Simulation summary

At the DFT-r2SCAN level, Sr3SnBr4F4 (space group P4mm) shows a density-of-states mass of conduction electrons of 0.89 m₀, a N_C (300 K) of 2.1e+19 cm⁻³, an energy distance from the lowest conduction band to the next of 1.89 eV, a valence-band hole effective mass of 1.3 m₀, a hole DOS mass m_dh of 2.9 m₀ and an effective density of states for holes at T = 300 K of 1.2e+20 cm⁻³.
According to DFT-r2SCAN, Cs2BeF4 (cesium tetrafluoroberyllate) (space group Pnma) has a density-of-states mass of conduction electrons of 0.46 m₀, a N_C (300 K) of 7.8e+18 cm⁻³, an energy distance from the lowest conduction band to the next of 0.87 eV, a valence-band hole effective mass of 14 m₀, a hole DOS mass m_dh of 15 m₀ and an effective density of states for holes at T = 300 K of 1.4e+21 cm⁻³.
According to r2SCAN+rVV10, H3SBF4 (space group P-1) has a density-of-states mass of conduction electrons of 3.4 m₀, a N_C (300 K) of 1.6e+20 cm⁻³, an energy distance from the lowest conduction band to the next of 0.24 eV, a valence-band hole effective mass of 5.0 m₀, a hole DOS mass m_dh of 6.6 m₀ and an effective density of states for holes at T = 300 K of 4.3e+20 cm⁻³.
According to DFT-r2SCAN, WEuBaKO6 (space group F-43m) has a density-of-states mass of conduction electrons of 3.1 m₀, a N_C (300 K) of 1.4e+20 cm⁻³, a gap to the next-higher conduction band in the same spin channel of 2.41 eV, an energy separation to the opposite-spin conduction band minimum of 2.17 eV, a valence-band hole effective mass of 2.5 m₀ and a hole DOS mass m_dh of 3.1 m₀.
At the r2SCAN+rVV10 level, tetragonal silver mercury iodide shows a density-of-states mass of conduction electrons of 0.26 m₀, a N_C (300 K) of 3.3e+18 cm⁻³, an energy distance from the lowest conduction band to the next of 2.13 eV, a valence-band hole effective mass of 0.91 m₀, a hole DOS mass m_dh of 1.8 m₀ and an effective density of states for holes at T = 300 K of 5.9e+19 cm⁻³.
At the r2SCAN+rVV10 level, Sr4BiAsI2 (space group P2/m) shows a density-of-states mass of conduction electrons of 0.84 m₀, a N_C (300 K) of 1.9e+19 cm⁻³, an energy distance from the lowest conduction band to the next of 0.00 eV, a valence-band hole effective mass of 0.85 m₀, a hole DOS mass m_dh of 1.7 m₀ and an effective density of states for holes at T = 300 K of 5.5e+19 cm⁻³.
According to r2SCAN+U, NiNa2Cl2F2 (space group C2/m) has a density-of-states mass of conduction electrons of 8.4 m₀, a N_C (300 K) of 6.1e+20 cm⁻³, a gap to the next-higher conduction band in the same spin channel of 0.56 eV, an energy separation to the opposite-spin conduction band minimum of 1.77 eV, a valence-band hole effective mass of 1.4 m₀ and a hole DOS mass m_dh of 2.1 m₀.
At the DFT-r2SCAN level, CsCl-type rubidium hydride shows a density-of-states mass of conduction electrons of 0.90 m₀, a N_C (300 K) of 2.1e+19 cm⁻³, an energy distance from the lowest conduction band to the next of 2.81 eV, a valence-band hole effective mass of 0.58 m₀, a hole DOS mass m_dh of 0.56 m₀ and an effective density of states for holes at T = 300 K of 1e+19 cm⁻³.
According to r2SCAN+rVV10, C14H32Cl8Fe2N4O6 (space group P-1) has a density-of-states mass of conduction electrons of 27 m₀, a N_C (300 K) of 3.5e+21 cm⁻³, a gap to the next-higher conduction band in the same spin channel of 0.00 eV, a hole DOS mass m_dh of 12 m₀, an effective density of states for holes at T = 300 K of 1.1e+21 cm⁻³ and an E(VB) − E(VB−1) in the spin channel of the valence-band maximum of 0.00 eV.
At the r2SCAN+U level, Ni6OF11 (space group P1) shows a density-of-states mass of conduction electrons of 18 m₀, a N_C (300 K) of 1.9e+21 cm⁻³, a gap to the next-higher conduction band in the same spin channel of 2.75 eV, a valence-band hole effective mass of 12 m₀, a hole DOS mass m_dh of 8.5 m₀ and an effective density of states for holes at T = 300 K of 6.2e+20 cm⁻³.
According to r2SCAN+rVV10, Cs3Ca2InCl9 (space group P-3m1) has a density-of-states mass of conduction electrons of 5.7 m₀, a N_C (300 K) of 3.4e+20 cm⁻³, a gap to the next-higher conduction band in the same spin channel of 2.74 eV, a valence-band hole effective mass of 8.7 m₀, a hole DOS mass m_dh of 6.2 m₀ and an effective density of states for holes at T = 300 K of 3.9e+20 cm⁻³.
According to DFT-r2SCAN, NaB12CP (space group Ima2) has a density-of-states mass of conduction electrons of 0.86 m₀, a N_C (300 K) of 2e+19 cm⁻³, an energy distance from the lowest conduction band to the next of 0.58 eV, a valence-band hole effective mass of 0.78 m₀, a hole DOS mass m_dh of 0.79 m₀ and an effective density of states for holes at T = 300 K of 1.8e+19 cm⁻³.
According to r2SCAN+rVV10, C17H14BrFO2S (space group P-1) has a density-of-states mass of conduction electrons of 5.1 m₀, a N_C (300 K) of 2.9e+20 cm⁻³, an energy distance from the lowest conduction band to the next of 0.01 eV, a valence-band hole effective mass of 4.9 m₀, a hole DOS mass m_dh of 4.5 m₀ and an effective density of states for holes at T = 300 K of 2.4e+20 cm⁻³.
According to r2SCAN+rVV10, C18H14N2O (space group C2/c) has a density-of-states mass of conduction electrons of 8.3 m₀, a N_C (300 K) of 6e+20 cm⁻³, an energy distance from the lowest conduction band to the next of 0.00 eV, a valence-band hole effective mass of 13 m₀, a hole DOS mass m_dh of 9.0 m₀ and an effective density of states for holes at T = 300 K of 6.8e+20 cm⁻³.
At the r2SCAN+U level, W2P3O12 (space group P2_1/c) shows a density-of-states mass of conduction electrons of 13 m₀, a N_C (300 K) of 1.1e+21 cm⁻³, a gap to the next-higher conduction band in the same spin channel of 0.00 eV, a valence-band hole effective mass of 13 m₀, a hole DOS mass m_dh of 9.0 m₀ and an effective density of states for holes at T = 300 K of 6.8e+20 cm⁻³.
According to r2SCAN+rVV10, Cs3AsO3 (space group P2_13) has a density-of-states mass of conduction electrons of 3.5 m₀, a N_C (300 K) of 1.6e+20 cm⁻³, an energy distance from the lowest conduction band to the next of 0.00 eV, a valence-band hole effective mass of 4.4 m₀, a hole DOS mass m_dh of 8.3 m₀ and an effective density of states for holes at T = 300 K of 6e+20 cm⁻³.
According to DFT-r2SCAN, RhKF5 (space group Imma) has a density-of-states mass of conduction electrons of 31 m₀, a N_C (300 K) of 4.4e+21 cm⁻³, a gap to the next-higher conduction band in the same spin channel of 0.59 eV, a valence-band hole effective mass of 7.5 m₀, a hole DOS mass m_dh of 12 m₀ and an effective density of states for holes at T = 300 K of 1e+21 cm⁻³.
At the DFT-r2SCAN level, ScPO4 (scandium orthophosphate) (space group P6_422) shows a density-of-states mass of conduction electrons of 3.1 m₀, a N_C (300 K) of 1.4e+20 cm⁻³, an energy distance from the lowest conduction band to the next of 0.01 eV, a valence-band hole effective mass of 5.1 m₀, a hole DOS mass m_dh of 9.5 m₀ and an effective density of states for holes at T = 300 K of 7.3e+20 cm⁻³.
According to DFT-r2SCAN, Pu2O9P2 (space group Cmce) has a density-of-states mass of conduction electrons of 19 m₀, a N_C (300 K) of 2.1e+21 cm⁻³, a gap to the next-higher conduction band in the same spin channel of 0.00 eV, an energy separation to the opposite-spin conduction band minimum of 1.17 eV, a valence-band hole effective mass of 17 m₀ and a hole DOS mass m_dh of 7.7 m₀.
According to r2SCAN+rVV10, C17H16N2 (space group I41) has a density-of-states mass of conduction electrons of 14 m₀, a N_C (300 K) of 1.3e+21 cm⁻³, an energy distance from the lowest conduction band to the next of 0.00 eV, a valence-band hole effective mass of 5.3 m₀, a hole DOS mass m_dh of 8.3 m₀ and an effective density of states for holes at T = 300 K of 6e+20 cm⁻³.
At the r2SCAN+rVV10 level, C6H16Cl2N2 (space group P2_1/c) shows a density-of-states mass of conduction electrons of 1.9 m₀, a N_C (300 K) of 6.7e+19 cm⁻³, an energy distance from the lowest conduction band to the next of 0.00 eV, a valence-band hole effective mass of 3.7 m₀, a hole DOS mass m_dh of 6.4 m₀ and an effective density of states for holes at T = 300 K of 4e+20 cm⁻³.
At the r2SCAN+rVV10 level, Ba2N2Se (space group C2/c) shows a density-of-states mass of conduction electrons of 1.2 m₀, a N_C (300 K) of 3.5e+19 cm⁻³, a gap to the next-higher conduction band in the same spin channel of 0.05 eV, a valence-band hole effective mass of 3.0 m₀, a hole DOS mass m_dh of 5.2 m₀ and an effective density of states for holes at T = 300 K of 3e+20 cm⁻³.
At the DFT-r2SCAN level, Dy4B4O11F2 (space group C2/c) shows a density-of-states mass of conduction electrons of 5.5 m₀, a N_C (300 K) of 3.2e+20 cm⁻³, an energy distance from the lowest conduction band to the next of 0.02 eV, a valence-band hole effective mass of 5.3 m₀, a hole DOS mass m_dh of 7.6 m₀ and an effective density of states for holes at T = 300 K of 5.3e+20 cm⁻³.
According to r2SCAN+rVV10, NpSr2NaTe4 (space group P2/m) has a density-of-states mass of conduction electrons of 0.64 m₀, a N_C (300 K) of 1.3e+19 cm⁻³, a gap to the next-higher conduction band in the same spin channel of 0.44 eV, a valence-band hole effective mass of 1.0 m₀, a hole DOS mass m_dh of 1.1 m₀ and an effective density of states for holes at T = 300 K of 2.8e+19 cm⁻³.
According to DFT-r2SCAN, Ga16Sr8S31 (space group P1) has a density-of-states mass of conduction electrons of 4.0 m₀, a N_C (300 K) of 2e+20 cm⁻³, an energy distance from the lowest conduction band to the next of 0.32 eV, a valence-band hole effective mass of 8.1 m₀, a hole DOS mass m_dh of 7.2 m₀ and an effective density of states for holes at T = 300 K of 4.9e+20 cm⁻³.
At the DFT-r2SCAN level, AlCuSiSe4 (space group I-4) shows a density-of-states mass of conduction electrons of 2.0 m₀, a N_C (300 K) of 7.2e+19 cm⁻³, an energy distance from the lowest conduction band to the next of 0.10 eV, a valence-band hole effective mass of 1.8 m₀, a hole DOS mass m_dh of 7.2 m₀ and an effective density of states for holes at T = 300 K of 4.8e+20 cm⁻³.
According to DFT-r2SCAN, SrBa3P2N6 (space group P-3m1) has a density-of-states mass of conduction electrons of 0.51 m₀, a N_C (300 K) of 9e+18 cm⁻³, an energy distance from the lowest conduction band to the next of 1.58 eV, a valence-band hole effective mass of 1.0 m₀, a hole DOS mass m_dh of 1.6 m₀ and an effective density of states for holes at T = 300 K of 4.9e+19 cm⁻³.
According to r2SCAN+U+rVV10, Mn2Rb3I2Cl5 (space group I4/mmm) has a density-of-states mass of conduction electrons of 3.2 m₀, a N_C (300 K) of 1.5e+20 cm⁻³, a gap to the next-higher conduction band in the same spin channel of 0.00 eV, a valence-band hole effective mass of 3.4 m₀, a hole DOS mass m_dh of 4.9 m₀ and an effective density of states for holes at T = 300 K of 2.7e+20 cm⁻³.
According to r2SCAN+U, MoCa6O8 (space group I4/mmm) has a density-of-states mass of conduction electrons of 3.8 m₀, a N_C (300 K) of 1.8e+20 cm⁻³, a gap to the next-higher conduction band in the same spin channel of 0.89 eV, a valence-band hole effective mass of 46 m₀, a hole DOS mass m_dh of 21 m₀ and an effective density of states for holes at T = 300 K of 2.4e+21 cm⁻³.
According to r2SCAN+rVV10, Ba8As3PBr4 (space group R-3m) has a density-of-states mass of conduction electrons of 1.1 m₀, a N_C (300 K) of 2.8e+19 cm⁻³, an energy distance from the lowest conduction band to the next of 0.00 eV, a valence-band hole effective mass of 3.6 m₀, a hole DOS mass m_dh of 8.4 m₀ and an effective density of states for holes at T = 300 K of 6.1e+20 cm⁻³.
At the r2SCAN+U level, V9Sb7O32 (space group P-1) shows a density-of-states mass of conduction electrons of 5.5 m₀, a N_C (300 K) of 3.2e+20 cm⁻³, a gap to the next-higher conduction band in the same spin channel of 0.01 eV, a valence-band hole effective mass of 12 m₀, a hole DOS mass m_dh of 6.7 m₀ and an effective density of states for holes at T = 300 K of 4.4e+20 cm⁻³.
At the r2SCAN+rVV10 level, SrSn3Br8 (space group R-3m) shows a density-of-states mass of conduction electrons of 1.1 m₀, a N_C (300 K) of 2.8e+19 cm⁻³, an energy distance from the lowest conduction band to the next of 0.55 eV, a valence-band hole effective mass of 1.2 m₀, a hole DOS mass m_dh of 3.1 m₀ and an effective density of states for holes at T = 300 K of 1.4e+20 cm⁻³.